{"formula": "GaHg₂NaO₄", "sg": "#121", "xc": "DFT-HSE06", "effective mass of electrons [m_0]": 0.20}
{"formula": "Ca₂PH", "sg": "#164", "xc": "DFT-r2SCAN", "effective mass of electrons [m_0]": 0.74}
{"formula": "RhLiK₂H₆", "sg": "#164", "xc": "DFT-r2SCAN", "effective mass of electrons [m_0]": 0.84}
{"formula": "Cs2CuNiCl6", "sg": "I4/mmm", "xc": "r2SCAN+U+rVV10", "effective mass of electrons [m_0]": 3.80}